First-principles data

formula, symmetry, method, calculated direct gap E_g^dir [eV]
AlAmTaO5, C2/c, DFT-HSE06, 1.32
SrGeVO5, C2/c, DFT-HSE06, 2.37